Calculated properties

Within rev-vdW-DF2, Ti3PtS3Se5 [P3m1, no. 156] (remark: doubtful: it includes the strain energy of another functional's geometry) is found to have a formation energy of -1.04 eV/atom.